{"formula": "monoclinic Rb3Pm2TmTe6", "sg": "C2/m, #12", "xc": "r2SCAN+rVV10", "remark": "4f levels left out", "E_above_hull [meV/atom]": 2, "calculated density [g/cc]": 5.46}
{"formula": "Fe3F8·2H2O", "sg": "P-1", "xc": "r2SCAN+U", "E_above_hull [meV/atom]": 0.0, "calculated density [g/cc]": 3.19}
{"formula": "triclinic C12H10N6", "sg": "P-1, #2", "xc": "r2SCAN+rVV10", "E_above_hull [meV/atom]": 268, "cohesive energy per atom [eV atom⁻¹]": 5.08, "calculated density [g/cc]": 1.52}
{"formula": "monoclinic CaCF", "sg": "C2/m, #12", "xc": "DFT (r2SCAN)", "E_above_hull [meV/atom]": 72, "cohesive energy per atom [eV atom⁻¹]": 5.69, "calculated density [g/cc]": 2.71}
{"formula": "tetragonal Tl2ZnMnBr6", "sg": "I4, #79", "xc": "r2SCAN+U+rVV10", "E_above_hull [meV/atom]": 58, "calculated density [g/cc]": 5.90, "ΔHf (incl. SOC) [eV atom⁻¹]": -0.984}
{"formula": "tetragonal Ca8AuBi5", "sg": "I-4, #82", "xc": "r2SCAN+rVV10", "E_above_hull [meV/atom]": 32, "cohesive energy per atom [eV atom⁻¹]": 3.46, "calculated density [g/cc]": 5.99, "ΔHf (incl. SOC) [eV atom⁻¹]": -0.991}
{"formula": "orthorhombic Ba2Pa2O7", "sg": "Imma, #74", "xc": "DFT (r2SCAN)", "E_above_hull [meV/atom]": 0.0, "cohesive energy per atom [eV atom⁻¹]": 7.03, "calculated density [g/cc]": 7.21, "ΔHf (incl. SOC) [eV atom⁻¹]": -3.715}
{"formula": "Sr3NiIrO6", "sg": "R-3c", "xc": "r2SCAN+U", "E_above_hull [meV/atom]": 10, "calculated density [g/cc]": 6.82, "ΔHf (incl. SOC) [eV atom⁻¹]": -2.244}
{"formula": "monoclinic Tb4OsCl4", "sg": "C2/c, #15", "xc": "r2SCAN+rVV10", "remark": "4f levels left out", "E_above_hull [meV/atom]": 0.0, "calculated density [g/cc]": 6.86, "ΔHf (incl. SOC) [eV atom⁻¹]": -1.816}
{"formula": "monoclinic C7H3Cl2N", "sg": "C2/m, #12", "xc": "r2SCAN+rVV10", "E_above_hull [meV/atom]": 321, "cohesive energy per atom [eV atom⁻¹]": 5.22, "calculated density [g/cc]": 1.71}
{"formula": "trigonal Cs4Ag6S5", "sg": "P31m, #157", "xc": "r2SCAN+rVV10", "E_above_hull [meV/atom]": 22, "cohesive energy per atom [eV atom⁻¹]": 3.17, "calculated density [g/cc]": 4.57}
{"formula": "hexagonal FrCrF4", "sg": "P-62m, #189", "xc": "r2SCAN+U", "E_above_hull [meV/atom]": 0.0, "calculated density [g/cc]": 5.41, "ΔHf (incl. SOC) [eV atom⁻¹]": -3.088}
{"formula": "monoclinic KLi3Th2Se6", "sg": "C2/m, #12", "xc": "r2SCAN+rVV10", "E_above_hull [meV/atom]": 81, "cohesive energy per atom [eV atom⁻¹]": 4.57, "calculated density [g/cc]": 5.26, "ΔHf (incl. SOC) [eV atom⁻¹]": -1.678}
{"formula": "triclinic RbBi2Br7", "sg": "P-1, #2", "xc": "r2SCAN+rVV10", "E_above_hull [meV/atom]": 6, "cohesive energy per atom [eV atom⁻¹]": 2.70, "calculated density [g/cc]": 5.05, "ΔHf (incl. SOC) [eV atom⁻¹]": -0.997}
{"formula": "orthorhombic BaGeS2", "sg": "Pmc21, #26", "xc": "r2SCAN+rVV10", "E_above_hull [meV/atom]": 119, "cohesive energy per atom [eV atom⁻¹]": 4.51, "calculated density [g/cc]": 4.38}
{"formula": "orthorhombic Sr2CaNpN4", "sg": "Fmm2, #42", "xc": "DFT (r2SCAN)", "E_above_hull [meV/atom]": 36, "cohesive energy per atom [eV atom⁻¹]": 4.88, "calculated density [g/cc]": 6.44, "ΔHf (incl. SOC) [eV atom⁻¹]": -1.245}
{"formula": "monoclinic KLiTmF5", "sg": "P21/c, #14", "xc": "DFT (r2SCAN)", "remark": "4f levels left out", "E_above_hull [meV/atom]": 0.0, "calculated density [g/cc]": 4.92}
{"formula": "monoclinic MnN2F4", "sg": "C2/m, #12", "xc": "r2SCAN+U+rVV10", "E_above_hull [meV/atom]": 75, "calculated density [g/cc]": 2.69}
{"formula": "rhombohedral Ni2Fe3W(PO4)6", "sg": "R3, #146", "xc": "r2SCAN+U", "E_above_hull [meV/atom]": 29, "calculated density [g/cc]": 3.97}
{"formula": "triclinic C12H16Cl5N2Sb", "sg": "P-1, #2", "xc": "r2SCAN+rVV10", "E_above_hull [meV/atom]": 126, "cohesive energy per atom [eV atom⁻¹]": 4.44, "calculated density [g/cc]": 1.88, "ΔHf (incl. SOC) [eV atom⁻¹]": -0.302}
{"formula": "α-Fe2O3", "sg": "R-3c", "xc": "r2SCAN+U", "E_above_hull [meV/atom]": 0.0, "calculated density [g/cc]": 5.23, "measured": "density = 5.12 g/cm³ (hematite)"}
{"formula": "triclinic C9H11NO3S", "sg": "P-1, #2", "xc": "r2SCAN+rVV10", "E_above_hull [meV/atom]": 366, "cohesive energy per atom [eV atom⁻¹]": 4.58, "calculated density [g/cc]": 1.60}
{"formula": "Cs3UCl7", "sg": "Cm", "xc": "r2SCAN+U", "E_above_hull [meV/atom]": 51, "calculated density [g/cc]": 3.47}
{"formula": "monoclinic C8H13ClN4O3", "sg": "C2, #5", "xc": "r2SCAN+rVV10", "E_above_hull [meV/atom]": 147, "cohesive energy per atom [eV atom⁻¹]": 4.59, "calculated density [g/cc]": 1.60}
{"formula": "orthorhombic KTlCa2F8", "sg": "Pmmm, #47", "xc": "DFT (r2SCAN)", "E_above_hull [meV/atom]": 50, "cohesive energy per atom [eV atom⁻¹]": 4.46, "calculated density [g/cc]": 4.59, "ΔHf (incl. SOC) [eV atom⁻¹]": -3.269}
{"formula": "rhombohedral Sr2PdGa", "sg": "R3m, #160", "xc": "r2SCAN+rVV10", "E_above_hull [meV/atom]": 24, "cohesive energy per atom [eV atom⁻¹]": 3.39, "calculated density [g/cc]": 4.38}
{"formula": "gamma-SeO2", "sg": "Pmc21", "xc": "r2SCAN+rVV10", "E_above_hull [meV/atom]": 0.0, "cohesive energy per atom [eV atom⁻¹]": 3.55, "calculated density [g/cc]": 4.42, "measured": "SeO2 (downeyite, P42/mbc): density = 4.161 g/cm³ (X-ray)"}
{"formula": "trigonal Cs2NaIrH6", "sg": "P-3m1, #164", "xc": "DFT (r2SCAN)", "E_above_hull [meV/atom]": 0.0, "cohesive energy per atom [eV atom⁻¹]": 2.82, "calculated density [g/cc]": 4.15, "ΔHf (incl. SOC) [eV atom⁻¹]": -0.461}
{"formula": "cubic BaSrHfZrO6", "sg": "F-43m, #216", "xc": "DFT (r2SCAN)", "E_above_hull [meV/atom]": 26, "cohesive energy per atom [eV atom⁻¹]": 6.89, "calculated density [g/cc]": 6.80, "ΔHf (incl. SOC) [eV atom⁻¹]": -3.597}
{"formula": "trigonal BaGaPO", "sg": "P3m1, #156", "xc": "DFT (r2SCAN)", "E_above_hull [meV/atom]": 71, "cohesive energy per atom [eV atom⁻¹]": 4.49, "calculated density [g/cc]": 4.84}
{"formula": "Rh2O3(III)-type indium oxide", "xc": "DFT (r2SCAN)", "E_above_hull [meV/atom]": 32, "cohesive energy per atom [eV atom⁻¹]": 4.48, "calculated density [g/cc]": 7.36, "measured": "In2O3 (Ia-3): cohesive energy = 4.49 eV per atom; In2O3 (cubic, Ia-3): density = 7.18 g/cm³ (298 K)"}
{"formula": "triclinic Cu2PuCl8", "sg": "P-1, #2", "xc": "r2SCAN+U+rVV10", "E_above_hull [meV/atom]": 66, "calculated density [g/cc]": 4.00, "ΔHf (incl. SOC) [eV atom⁻¹]": -1.293}